tetragonal calcium manganese germanide (CaMnGe) (P4/nmm, No. 129), at 300 kelvin by DFT (r2SCAN) -> lattice thermal conductivity within one 100 nm grain (a) 5.6 W/(m K), lattice thermal conductivity within one 100 nm grain (b) 5.6 W/(m K), lattice thermal conductivity within one 100 nm grain (c) 3.1 W/(m K)
Ba3Sr9Al4O16F4 (P422), at 300 K by DFT (r2SCAN) -> lattice thermal conductivity within one 100 nm grain (a) 1.8 W/(m K), lattice thermal conductivity within one 100 nm grain (b) 1.8 W/(m K), lattice thermal conductivity within one 100 nm grain (c) 1.6 W/(m K)
tetragonal ordered Al2CSe0.5S0.5 (I-4, No. 82), at 300 kelvin by DFT (r2SCAN) -> lattice thermal conductivity within one 100 nm grain (a) 16 W/(m K), lattice thermal conductivity within one 100 nm grain (b) 16 W/(m K), lattice thermal conductivity within one 100 nm grain (c) 12 W/(m K)
monoclinic zinc molybdenum oxide (ZnMoO4) (P2_1/c, No. 14), at 300 kelvin by DFT (r2SCAN) -> lattice thermal conductivity within one 100 nm grain (a) 1.5 W/(m K), lattice thermal conductivity within one 100 nm grain (b) 1.2 W/(m K), lattice thermal conductivity within one 100 nm grain (c) 1.8 W/(m K)
β-NiUO4, at 300 kelvin by r²SCAN+U -> lattice thermal conductivity within one 100 nm grain (a) 5.6 W/(m K), lattice thermal conductivity within one 100 nm grain (b) 5.3 W/(m K), lattice thermal conductivity within one 100 nm grain (c) 4.0 W/(m K)
orthorhombic strontium aluminum arsenide (Sr3AlAs3) (Cmce, No. 64), at 600 kelvin by r²SCAN+rVV10 -> lattice thermal conductivity within one 100 nm grain (a) 0.82 W/(m K), lattice thermal conductivity within one 100 nm grain (b) 0.73 W/(m K), lattice thermal conductivity within one 100 nm grain (c) 0.89 W/(m K)
rhombohedral NdAl3(BO3)4 (R32, No. 155), at 300 kelvin by DFT (r2SCAN) -> lattice thermal conductivity within one 100 nm grain (a) 7.8 W/(m K), lattice thermal conductivity within one 100 nm grain (b) 7.8 W/(m K), lattice thermal conductivity within one 100 nm grain (c) 7.0 W/(m K)
orthorhombic zinc phosphide (ZnP3) (Pmmn, No. 59), at 600 kelvin by DFT (r2SCAN) (remark: metallic, and in good metals electrons carry most of the heat; the lattice part leaves out scattering by electrons, so may be too high) -> lattice thermal conductivity within one 100 nm grain (a) 4.4 W/(m K), lattice thermal conductivity within one 100 nm grain (b) 4.0 W/(m K), lattice thermal conductivity within one 100 nm grain (c) 3.2 W/(m K)
orthorhombic Dy(SeO3)Cl (Pnma, No. 62), at 300 kelvin by DFT (r2SCAN) -> lattice thermal conductivity within one 100 nm grain (a) 0.89 W/(m K), lattice thermal conductivity within one 100 nm grain (b) 2.8 W/(m K), lattice thermal conductivity within one 100 nm grain (c) 1.5 W/(m K)